Computed values

r2SCAN predicts that InPd₄Mg₃ (No. 139) (remark: metallic, and in good metals electrons carry most of the heat) has a Pugh's ductility index (B/G) of 3.90, a longitudinal sound velocity of 4.37 km/s, a v_t of 1.91 km/s, a mean acoustic wave velocity of 2.16 km/s, a θ_D of 254 K and a theoretical minimum κ_L of 0.71 W/mK.
PET-OMAD-S (machine-learned potential) gives HgZn3S4 (P-43m) (P-42m order) a volume per atom of 20.6 Å³ per atom.
r2SCAN+U predicts that bonaccordite (Ni₂FeO₅B) has an average electron effective mass of 2.30 m0.
r2SCAN+rVV10 predicts that Ga₁₇O₂₁N₃ (No. 8) has a formation energy of -1.90 eV/atom.
r2SCAN+rVV10 predicts that Au(111) (Fm-3m) on top of TiB₂(10-11) (P6/mmm) has a W_sep of 2.73 J m⁻², a minimum distance across the interface d_min of 2.14 Å and an interfacial contact potential of 0.568 eV.
r2SCAN gives RhNbO4 (I41md) an E_hull of 12 meV/atom, a crystal binding energy relative to isolated atoms of 5.94 eV/atom and a density of 6.41 g/cm³.
r2SCAN gives Li8N2Se (I41md) a n_o of 2.228 and a n_c of 2.234.
HSE06 predicts that Na2PaSb2Se6 (C2/m) has a calculated minimum direct energy gap of 1.62 eV.
r2SCAN+rVV10 gives BiCdSb (No. 156) an ε_2^inter(0.5 eV) of 109, an ε_2^inter(0.75 eV) of 120, an ε_2^inter(1 eV) of 85, an ε_2^inter(1.25 eV) of 49, an ε_2^inter(1.5 eV) of 36 and an ε_2^inter(2 eV) of 24.
r2SCAN+rVV10 predicts that Bi₄ScLa₂Ca (No. 10) has an ε_2^inter(0.5 eV) of 16, an ε_2^inter(0.75 eV) of 22, an ε_2^inter(1 eV) of 17, an ε_2^inter(1.25 eV) of 14, an ε_2^inter(1.5 eV) of 11 and an ε_2^inter(2 eV) of 7.8.
r2SCAN+rVV10 gives PdSiSeS₂ (No. 12) (for T = 600 K) a median v_g (heat carriers, lowest-κ direction) of 1.2 km/s and a median τ of heat-carrying phonons along the direction of lowest κ of 12 ps.
r2SCAN+rVV10 predicts that VNi₂Te₃ (No. 11) has a formation energy of -0.35 eV/atom.
r2SCAN predicts that Ti₃CoS₆ (No. 163) has a volume per atom of 17.2 Å³ per atom.
r2SCAN predicts that HfZr4N5 (I4/m) has a T_vis of a 10 nm film of 65 %, a hyperbolic spectral bandwidth Δ(ħω) of 0.00 eV and an average interband contribution to Im(ε) in the 800–2500 nm range of 8.4.
r2SCAN predicts that In₂NiCoLa₆ (No. 2) has an intraband plasma frequency of 2.59 eV, a root-mean-square Fermi velocity of 3.19 ×10⁵ m/s, a product of electrical resistivity ρ and carrier mean free path λ of 25.2 ×10⁻¹⁶ Ω m², a minimum plasma energy ħω_p of 2.05 eV, a maximum plasma energy ħω_p of 2.88 eV and a figure of merit ρλ along the optimal transport axis of 21.3 ×10⁻¹⁶ Ω m².
HSE06 gives NaCl-type LaP a magnetic moment per atom of 0.00 Bohr magnetons per atom.
HSE06 predicts that amorphous As₀.₂₅Te₀.₅₁Se₀.₂₄ (remark: a learned potential made the glass) has a calculated band gap excluding tail states of 1.47 eV.
PET-OMAD-S (machine-learned potential) predicts that W₂NbC₂ (No. 166) has an incompressibility of 294 GPa.
PBEsol gives Ga₅ZnP₆ (No. 8) an elastic shear modulus of 39 GPa and a modulus of elasticity of 100 GPa.
r2SCAN gives BeMgS₂ (No. 33) (temperature: 300, grain: 20) a r2SCAN Boltzmann-transport lattice thermal conductivity κ_l along the best-conducting direction at 300 K of 20.09 W/mK, a mean κ_lat at 300 K with no phonon–isotope scattering (r2SCAN phonon BTE) of 19.34 W/mK, a four-phonon contribution to the total scattering rate of heat-carrying phonons at 300 K (BTE, r2SCAN) of 5.8 %, a mean free path above which phonons carry half of the heat at 300 K (Boltzmann transport, r²SCAN) of 109.0 nm, a lattice thermal conductivity κ_a at 300 K from r2SCAN BTE calculations of 18.23 W/mK and a b-axis lattice thermal conductivity at 300 K from the Boltzmann transport equation with r2SCAN of 20.09 W/mK.
r2SCAN gives RhNb₈Ta₂ (No. 12) an optical reflectivity R at 450 nm of 57 %, an optical reflectivity R at 550 nm of 62 %, an optical reflectivity R at 633 nm of 67 % and an optical reflectivity R at 650 nm of 68 %.
HSE06 gives NbNaRb₂S₄ (No. 70) a calculated band gap of 3.40 eV.
MACE-MPA-0 (machine-learned potential) predicts that Cd₆STe₅ (No. 12) has a volume per atom of 27.7 Å³ per atom.
r2SCAN predicts that Zn₁₃Ca (No. 226) has an ε_2^inter(0.5 eV) of 38, an ε_2^inter(0.75 eV) of 40, an ε_2^inter(1 eV) of 56, an ε_2^inter(1.25 eV) of 72, an ε_2^inter(1.5 eV) of 57 and an ε_2^inter(2 eV) of 47.
r2SCAN+rVV10 predicts that CuGdBaSe₃ (No. 63) has a m_e*[100] of 0.38 m0, a conduction-band effective mass along b of 0.83 m0 and an electron effective mass m_e* along the c direction of 0.94 m0.
HSE06 + spin-orbit coupling gives holes in K2Mg(CO3)2 (R-3m) a thermoelectric power (TEP) at 300 K with doping of 1e+18 per cubic centimetre of 625 μV K⁻¹, a thermoelectric power (TEP) at 300 K with doping of 1e+19 per cubic centimetre of 427 μV K⁻¹, a thermoelectric power (TEP) at 300 K with doping of 1e+20 per cubic centimetre of 234 μV K⁻¹ and a thermoelectric power (TEP) at 300 K with doping of 1e+21 per cubic centimetre of 65 μV K⁻¹.
r2SCAN + spin-orbit coupling predicts that holes in LiKSi₂O₅ (No. 4) (remark: The holes are so heavy that they may hop rather than move in bands, which the calculation assumes) has a highest power factor normalised by the relaxation time at 300 K of 7.4 ×10¹⁰ W/(m K² s), a highest power factor normalised by the relaxation time at 600 K of 7.2 ×10¹⁰ W/(m K² s) and a highest power factor normalised by the relaxation time at 900 K of 6.9 ×10¹⁰ W/(m K² s).
r2SCAN predicts that Ti₃Ge (No. 82) has an elastic shear modulus of 64 GPa and a modulus of elasticity of 165 GPa.
HSE06 predicts that AgY₂NaSe₄ (No. 10) (-2% axial strain in the [010] direction) has a largest Se–ligand distance in the first coordination shell of 3.009 Å and an average transverse strain of 0.599 %.
r2SCAN+rVV10 predicts that Au₂BaGeSe₂S₂ (No. 5) has a number of electrons in occupied 5p states per Ba atom of 6.0, a barium 5p band centre (filled states only, valence band top at zero) of -13.48 eV, a number of electrons in occupied 5d states per Au atom of 9.6, a gold 5d band centre (filled states only, valence band top at zero) of -3.67 eV, a number of electrons in occupied 4s states per Ge atom of 1.3 and a germanium 4s band centre (filled states only, valence band top at zero) of -10.62 eV.
HISS predicts that ordered Sc₀.₈Ga₀.₂N (No. 71) has a calculated band gap of 2.07 eV.
r2SCAN+rVV10 predicts that BaO (No. 176) has an incompressibility of 37 GPa. As measured, BaO (Fm-3m) has a bulk modulus of 74.06 GPa (298 K, isothermal).